First-principles data

| Crystal | Symmetry | Functional | Result |
|---|---|---|---|
| orthorhombic Ta5Rh | Cmmm, orthorhombic | HSE03 | volume of the conventional unit cell (Z = 2) 206.2 Å³ |
| orthorhombic Li3ZnAlS4 | Pna21, orthorhombic | r²SCANh | volume of the conventional unit cell 656.3 Å³; number of formula units Z 4 |
| Ba2B6O9(OH)4 | P21 | rev-vdW-DF2 | volume of the conventional unit cell (Z = 2) 495.0 Å³ |
| rhombohedral V3Ru5CuGe | R-3m, rhombohedral | r2SCAN meta-GGA | volume of the conventional unit cell (hexagonal axes) 790.2 Å³; number of atoms in the cell 60; volume per atom 13.17 Å³ |
| SnSe2O6 | P21/c | DFT (PBE) | volume of the conventional unit cell (Z = 2) 288.9 Å³ |
| CuInPd | P21/m | r²SCAN+SOC | volume of the conventional unit cell 93.41 Å³; number of formula units Z 2 |
| MgCd2HgO4 | R3m | CHGNet 0.3.0 (machine-learned potential) | volume of the conventional unit cell (hexagonal axes) 390.7 Å³; number of formula units Z 3; volume per atom 16.28 Å³ |
| trigonal Pd2Zn | P-3m1, trigonal | r2SCAN meta-GGA | volume of the conventional unit cell (Z = 2) 86.22 Å³; volume per atom 14.37 Å³ |